Computed values

Compound  Space group  System  Theory  Remark  Volume [Å³/atom]
ZrTi4Se10  P-3m1  at 2 GPa  GFN1-xTB (tight binding)  doubtful: it relaxed to a cell whose proportions differ from the given one's by over 8%  19
TaPd  P4/nmm  +1.6% uniaxial deformation along [100]  SCAN  -  16
Co0.5Ni0.5Si  P213  random alloy  DFT (r2SCAN)  -  11
Ca2Au8Zn3Ga  C222  -  DFT (r2SCAN)  -  18